DFT results

W-Fe-Ga compound W₂Fe₃Ga₂ [R3m, rhombohedral]
functional: r²SCAN
computed min. direct gap: 0.69 eV
bandgap calculated with spin–orbit coupling (SOC): 0.26 eV

NaMgAuTe2 [P2/c]
functional: HSE06
computed min. direct gap: 2.01 eV
bandgap calculated with spin–orbit coupling (SOC): 1.70 eV
computed E_g^dir (with SOC): 1.88 eV

Li-Mg-Cd-Bi compound Li₂MgCdBi₂ [P4̄m2, tetragonal]
functional: HSE06
computed min. direct gap: 0.35 eV
bandgap calculated with spin–orbit coupling (SOC): 0.00 eV

C₈H₆ClN₃O [P1̄, triclinic]
functional: HSE06
computed min. direct gap: 4.37 eV
bandgap calculated with spin–orbit coupling (SOC): 4.28 eV

InSnSeI [P3m1]
functional: HSE06
computed min. direct gap: 0.93 eV
bandgap calculated with spin–orbit coupling (SOC): 0.00 eV

strontium indium sulfide (Sr₂InS₄) [P1̄, triclinic]
functional: HSE06
computed min. direct gap: 2.76 eV
bandgap calculated with spin–orbit coupling (SOC): 2.76 eV

rubidium thallium gallium bromide (Rb₂Tl₃GaBr₆) [C2/m, monoclinic]
functional: HSE06
computed min. direct gap: 3.29 eV
bandgap calculated with spin–orbit coupling (SOC): 3.12 eV
computed E_g^dir (with SOC): 3.14 eV

strontium calcium fluoride (Sr₂CaF₆) [Immm, orthorhombic]
functional: HSE06
computed min. direct gap: 9.16 eV

strontium ferrate(IV) [Pm3̄m, cubic]
functional: HSE06
computed min. direct gap: 1.37 eV
D_calc: 5.65 g/cm³
ΔE vs. competing phases: 43 meV/atom
measured: SrFeO3 (perovskite, Pm-3m): density = 5.488 g/cm³ (from unit-cell volume)

NaBaY(BO₃)₂ [R3̄, rhombohedral]
functional: r²SCAN
computed min. direct gap: 4.59 eV

rubidium indium ruthenium oxide (Rb₃In₃RuO₈) [R3̄m, rhombohedral]
functional: HSE06
computed min. direct gap: 2.10 eV

copper indium selenide (CuIn₇Se₁₀) [P1, triclinic]
functional: HSE06
computed min. direct gap: 1.53 eV
bandgap calculated with spin–orbit coupling (SOC): 1.38 eV

lithium scandium niobium nitride (LiSc₂NbN₄) [Fmm2, orthorhombic]
functional: HSE06
computed min. direct gap: 2.04 eV
bandgap calculated with spin–orbit coupling (SOC): 1.61 eV

lanthanum copper antimonide (La₃Cu₃Sb₄) [I4̄3d, cubic]
functional: HSE06
computed min. direct gap: 0.56 eV
bandgap calculated with spin–orbit coupling (SOC): 0.41 eV
computed E_g^dir (with SOC): 0.46 eV

K₂FeC₄O₄ [Fddd, orthorhombic]
functional: HSE06
computed min. direct gap: 4.69 eV
bandgap calculated with spin–orbit coupling (SOC): 4.64 eV

C4H3CuI2N2 [P212121]
functional: HSE06
computed min. direct gap: 2.41 eV
bandgap calculated with spin–orbit coupling (SOC): 1.96 eV
computed E_g^dir (with SOC): 2.35 eV

lithium protactinium bromide (Li₂PaBr₆) [P3̄1c, trigonal]
functional: HSE06
computed min. direct gap: 3.32 eV

yttrium magnesium gallium sulfide (YMgGaS₄) [Imma, orthorhombic]
functional: r²SCAN
computed min. direct gap: 0.84 eV

rubidium tin bismuth antimonide (Rb₃SnBiSb₂) [Cm, monoclinic]
functional: HSE06
computed min. direct gap: 0.08 eV
bandgap calculated with spin–orbit coupling (SOC): 0.00 eV

zinc tin fluoride (ZnSnF₄) [P1̄, triclinic]
functional: HSE06
computed min. direct gap: 4.27 eV
bandgap calculated with spin–orbit coupling (SOC): 4.25 eV
computed E_g^dir (with SOC): 4.25 eV

dysprosium holmium magnesium sulfide (DyHoMgS₄) [Imma, orthorhombic]
functional: HSE06
remark: 4f levels left out
computed min. direct gap: 2.73 eV

lithium rhenium oxide (Li₈ReO₆) [R3̄, rhombohedral]
functional: HSE06
computed min. direct gap: 3.18 eV

NaPuH₂Br₈ [P1̄, triclinic]
functional: HSE06
computed min. direct gap: 1.56 eV

C₂H₅N₄O₃PZn [C2/c, monoclinic]
functional: HSE06
computed min. direct gap: 5.84 eV
bandgap calculated with spin–orbit coupling (SOC): 5.76 eV